Simulation summary

With HSE06, we obtain for the complex formed by titanium replacing silicon and phosphorus replacing silicon in beta-Si₃N₄ (remark: some electrons of P_Si–Ti_Si(-3) may be the host's own) a binding energy ((P_Si–Ti_Si)′′′ formed from P_Si′′ + Ti_Si′, positive = bound) of -0.01 eV. Calculations on the complex formed by titanium replacing hafnium and calcium replacing hafnium in monoclinic HfO₂ with PBE0 (remark: the host may rearrange around Ca_Hf–Ti_Hf(0); the host may rearrange around Ca_Hf(0)) yield a binding energy ((Ca_Hf–Ti_Hf)× formed from Ca_Hf× + Ti_Hf×, positive = bound) of 0.45 eV. With PBE0, we obtain for the complex formed by magnesium replacing zirconium and lanthanum replacing zirconium in monoclinic ZrO₂ (remark: the host may rearrange around La_Zr–Mg_Zr(-1)) a binding energy ((La_Zr–Mg_Zr)′ formed from La_Zr′ + Mg_Zr×, positive = bound) of 0.86 eV. Calculations on F on O's site next to N on O's site in α-Al2O3 in R-3c with HSE06 (remark: F_O–N_O(+4) may not be converged; the host may rearrange around F_O–N_O(+4); N_O(+4) may not be converged) yield a binding energy (Fermi level at the valence band maximum, positive = bound) of -1.16 eV.